Lu4CS2 [Cmmm]; PBEsol; volume of the unit cell: 279.0 Å³; number of atoms in the cell: 14
orthorhombic Zn₂Hg₃Se₂Te₃ [#44]; Stillinger-Weber (force field); volume of the unit cell: 578.8 Å³; number of formula units Z: 2